First-principles data

formula & symmetry & functional & bulk modulus B [GPa] \\
\hline
In1 S1 & Fm-3m & r²SCAN+rVV10 & 69 \\